DFT results

Mg2CdS3 (space group Fdd2), Cd on Mg's site, site 8a at 0 0 0.5, in the growth that favours it most by r²SCAN with HSE06 band edges → E_form at the VBM (q = +2) 0.14 eV, E_form at the VBM (q = +1) -0.06 eV, E_form at the VBM (q = 0) -0.01 eV
strontium calcium copper oxide (SrCaCuO3) (space group Imm2) by r²SCAN+U → shortest Cu–O distance 1.93 angstrom, shortest Ca–O distance 2.39 angstrom, shortest Sr–O distance 2.42 angstrom